Q: What does rigid-ion Morse (force field) give for magnesium metagermanate ilmenite?
A: The volume of the conventional unit cell (hexagonal axes, Z = 6) is 297.8 Å³.

Task: estimate the AM05 result for pyrochlore La2Hf2O7 [Fd-3m].
Answer: volume of the conventional unit cell (88 atoms) 1231 Å³

Task: estimate the r2SCAN+rVV10 result for Rb2SrNpS4 [P2/m].
Answer: volume of the conventional unit cell (8 atoms) 232.9 Å³

Q: What does r²SCAN give for CeMnFeB6 [Pmmm]?
A: The volume of the conventional unit cell is 164.3 Å³ and the number of atoms in the cell is 18.

Q: What does r²SCAN give for NbWAl [I4mm]?
A: The volume of the conventional unit cell (Z = 2) is 98.98 Å³.

Task: estimate the PBEsol result for Ti2MnNi2CoAl2 [P-4m2].
Answer: volume of the conventional unit cell 97.50 Å³ and number of atoms in the cell 8

Q: What does r2SCAN+rVV10 give for C10H9NO6Zn [P-1]?
A: The volume of the conventional unit cell (Z = 2) is 509.8 Å³.

Q: What does PBEsol give for Sr2In6Sn [P-3m1]?
A: The volume of the conventional unit cell is 250.5 Å³, the number of formula units Z is 1 and the volume per atom is 27.83 Å³.

Task: estimate the AM05 result for Y2In3AlN6 [Cm].
Answer: volume of the conventional unit cell 302.2 Å³ and number of formula units Z 2

Task: estimate the PBEsol result for Cu12Zn3Sn [P4/mmm].
Answer: volume of the conventional unit cell 197.1 Å³ and number of atoms in the cell 16

Task: estimate the r2SCAN+rVV10 result for eulytine-type BGO.
Answer: volume of the conventional unit cell (76 atoms) 1147 Å³

Q: What does r2SCAN+rVV10 give for TaIrSi [Pnma]?
A: The volume of the conventional unit cell (Z = 4) is 174.8 Å³.

Q: What does PBEsol give for W2PtPd3 [Pmm2]?
A: The volume of the conventional unit cell (Z = 1) is 88.14 Å³ and the volume per atom is 14.69 Å³.

Task: estimate the r²SCAN result for Pd8CuSi2 [Immm].
Answer: volume of the conventional unit cell 315.8 Å³ and number of atoms in the cell 22

Q: What does SevenNet-0 (machine-learned potential) give for IrAlO4 [I41md]?
A: The volume of the conventional unit cell is 243.2 Å³, the number of formula units Z is 4 and the volume per atom is 10.13 Å³.

Q: What does r2SCANh give for Hg3GeO4 [P1]?
A: The volume of the conventional unit cell is 149.8 Å³ and the number of formula units Z is 1.